Within DFT (r2SCAN), In2AlGa2As4Bi in C2221, orthorhombic is found to have a unit cell volume of 1071 Å³ and a number of formula units Z of 4. Ba2Ag3ZnSn4 in P-4m2, tetragonal was studied in DFT (r2SCAN), where its cell volume (Z = 1) equals 265.1 Å³. K2ZnGeTe4 in I-42m, tetragonal was studied in DFT (r2SCAN), where its unit-cell volume (16 atoms) equals 521.1 Å³ and its volume per atom equals 32.57 Å³. ordered GaP0.25As0.25Sb0.5 in P3m1, trigonal was studied in DFT (LDA), where its unit cell volume (8 atoms) equals 196.7 Å³.